DFT results

When the (1 1 0) face of Mg<sub>2</sub>CoIr<sub>5</sub>B<sub>2</sub> (P4/mbm, tetragonal) (terminated by 2 Co, with MgIr<sub>2</sub> beneath) is calculated with r2SCAN, the E<sub>vac</sub> − E<sub>F</sub> is 4.29 eV.

We ran r²SCAN+rVV10 on CdGeTeO<sub>6</sub> (P312, trigonal) and found that its E<sub>f</sub> is -1.51 eV atom⁻¹.

When CuAu-ordered CuInS<sub>2</sub> is calculated with AM05 (remark: doubtful: it includes the strain energy of another functional's geometry), the ΔE relative to I-42d is 1.58 meV per atom.

We ran r2SCAN on La12Ni6Si (Im-3) and found that its electric field gradient V<sub>zz</sub> at La is -5.64 ×10²¹ V/m², its La-site field-gradient asymmetry parameter is 0.67, its absolute value of eQV_zz/h at the lanthanum nucleus is 28.1 MHz, its highest-frequency La NQR line is 5.74 MHz, its electric field gradient V<sub>zz</sub> at Ni is 6.85 ×10²¹ V/m² and its Ni-site field-gradient asymmetry parameter is 0.43.

When γ-Ni<sub>2</sub>SiO<sub>4</sub> ((111)-plane biaxial strain: -1.5%) is calculated with TASK, the net spin moment is 0.57 μB/atom.

We ran r2SCAN on CuAgGa<sub>2</sub> (R3m, rhombohedral) and found that its E<sub>f</sub> is 0.04 eV atom⁻¹.

When Ba<sub>2</sub>CaNbS<sub>6</sub> (C2/m, monoclinic) is calculated with PBEsol, the E<sub>f</sub> is -1.56 eV atom⁻¹.

When Ba₂IrNbO₆ (Fm3̄m, No. 225) (at a temperature of 300 K) is calculated with r2SCAN, the 50% thermal conductivity accumulation frequency at 100 nm grain size is 89 cm⁻¹ and the 90% thermal conductivity accumulation frequency at 100 nm grain size is 313 cm⁻¹.

We ran rev-vdW-DF2 on PdNiAuIn (Pmmm, orthorhombic) ((001)-plane biaxial strain: -2%) and found that its volume per atom is 15.4 Å3/atom.

We ran HISS on Zn substituting for Ag in Ni2AgIn3 (Cmmm) (1 in 6) and found that its density of electronic states g(E) within roughly 0.4 eV on either side of the Fermi level is 0.280 states/eV per atom.

We ran r²SCAN+rVV10 on Sr<sub>6</sub>IrPd (C2/m, monoclinic) and found that its compression modulus is 18 GPa.

We ran r2SCAN on ordered Ag<sub>3</sub>Ga<sub>0.5</sub>Al<sub>0.5</sub> (R-3, rhombohedral) and found that its imaginary dielectric function ε<sub>2</sub> (interband only) at 0.5 eV is 75, its imaginary dielectric function ε<sub>2</sub> (interband only) at 0.75 eV is 81, its imaginary dielectric function ε<sub>2</sub> (interband only) at 1 eV is 61, its imaginary dielectric function ε<sub>2</sub> (interband only) at 1.25 eV is 35, its imaginary dielectric function ε<sub>2</sub> (interband only) at 1.5 eV is 22 and its imaginary dielectric function ε<sub>2</sub> (interband only) at 2 eV is 14.

We ran r²SCAN+rVV10 on Mo substituting for In (6-fold site) in In3Se4 (R-3m) (1 in 12) (remark: doubtful) and found that its substitution energy E<sub>sub</sub> is 1.30 eV.

We ran r2SCAN on Sr<sub>2</sub>Zn<sub>4</sub>Sn<sub>3</sub>Ge (P-4m2, tetragonal) and found that its ρ<sub>calc</sub> is 6.15 g cm⁻³.

We ran r2SCAN on BaAl<sub>2</sub>HfO<sub>6</sub> (R32, rhombohedral) and found that its E<sub>f</sub> is -3.14 eV atom⁻¹.

We ran TM on Al<sub>2</sub>B<sub>4</sub>N<sub>3</sub>P<sub>3</sub> (C222, orthorhombic) and found that its effective mass of electrons is 0.22 m₀.